Calculations on Al2O3-TiO2 glass (molar ratio 63.9:36.1) with r2SCAN+rVV10 (remark: a learned potential made the glass) yield a high-frequency relative permittivity (ε_∞) of 3.41 and a static dielectric constant (electronic + ionic) of 12.3.
Calculations on amorphous Ta67Si33 oxide with r2SCAN+rVV10 (remark: a learned potential made the glass) yield a high-frequency relative permittivity (ε_∞) of 3.48 and a static dielectric constant (electronic + ionic) of 11.6.
Calculations on La2O3-Y2O3 glass (molar ratio 61:39) with r2SCAN+rVV10 (remark: a learned potential made the glass) yield a high-frequency relative permittivity (ε_∞) of 4.13 and a static dielectric constant (electronic + ionic) of 24.5.
With r2SCAN+rVV10, we obtain for HfO2–TiO2–SiO2–Al2O3 glass (45.4 mol% HfO2, 25.9 mol% TiO2, 20.5 mol% SiO2, 8.1 mol% Al2O3) (remark: a learned potential made the glass) a high-frequency relative permittivity (ε_∞) of 3.86 and a static dielectric constant (electronic + ionic) of 15.4.
Calculations on Si0.65Al0.3B0.05O0.63N0.8 glass with r2SCAN+rVV10 (remark: a learned potential made the glass) yield a high-frequency relative permittivity (ε_∞) of 3.43 and a static dielectric constant (electronic + ionic) of 7.71.
Calculations on HfO2–SrO–Sc2O3 glass (61.5 mol% HfO2, 35.9 mol% SrO, 2.6 mol% Sc2O3) with r2SCAN+rVV10 (remark: a learned potential made the glass) yield a high-frequency relative permittivity (ε_∞) of 3.78 and a static dielectric constant (electronic + ionic) of 16.2.
With r2SCAN+rVV10, we obtain for Se41Ge31As28 glass (remark: a learned potential made the glass) a high-frequency relative permittivity (ε_∞) of 9.71 and a static dielectric constant (electronic + ionic) of 14.0.
Calculations on amorphous Sb17Ge9Se64Te10 with r2SCAN+rVV10 (remark: a learned potential made the glass) yield a high-frequency relative permittivity (ε_∞) of 9.99 and a static dielectric constant (electronic + ionic) of 21.8.
With r2SCAN+rVV10, we obtain for SiO2–La2O3 glass (84.4 mol% SiO2, 15.6 mol% La2O3) (remark: a learned potential made the glass) a high-frequency relative permittivity (ε_∞) of 2.74 and a static dielectric constant (electronic + ionic) of 8.82.
With r2SCAN+rVV10, we obtain for La2O3–Al2O3–HfO2 glass (50.4 mol% La2O3, 17.6 mol% Al2O3, 31.9 mol% HfO2) (remark: a learned potential made the glass) a high-frequency relative permittivity (ε_∞) of 4.01 and a static dielectric constant (electronic + ionic) of 21.7.
With r2SCAN+rVV10, we obtain for Al2O3–SiO2 glass (60 mol% Al2O3, 40 mol% SiO2) (remark: a learned potential made the glass) a high-frequency relative permittivity (ε_∞) of 2.69 and a static dielectric constant (electronic + ionic) of 7.69.
Calculations on amorphous La50Nb19Hf17Bi14 oxide with r2SCAN+rVV10 (remark: a learned potential made the glass) yield a high-frequency relative permittivity (ε_∞) of 4.41 and a static dielectric constant (electronic + ionic) of 24.8.
With r2SCAN+rVV10, we obtain for Ta2O5–BaO–TiO2–ZrO2 glass (35.1 mol% Ta2O5, 25.7 mol% BaO, 23 mol% TiO2, 16.2 mol% ZrO2) (remark: a learned potential made the glass) a high-frequency relative permittivity (ε_∞) of 4.18 and a static dielectric constant (electronic + ionic) of 19.3.
With r2SCAN+rVV10, we obtain for HfO2–Al2O3–Ta2O5–ZrO2 glass (80.7 mol% HfO2, 9.1 mol% Al2O3, 4.5 mol% Ta2O5, 5.7 mol% ZrO2) (remark: a learned potential made the glass) a high-frequency relative permittivity (ε_∞) of 4.25 and a static dielectric constant (electronic + ionic) of 18.8.
With r2SCAN+rVV10, we obtain for HfO2–TiO2–WO3 glass (50 mol% HfO2, 33 mol% TiO2, 17 mol% WO3) (remark: a learned potential made the glass) a high-frequency relative permittivity (ε_∞) of 4.52 and a static dielectric constant (electronic + ionic) of 20.0.
With r2SCAN+rVV10, we obtain for HfO2-SiO2 glass (molar ratio 61:39) (remark: a learned potential made the glass) a high-frequency relative permittivity (ε_∞) of 3.52 and a static dielectric constant (electronic + ionic) of 13.1.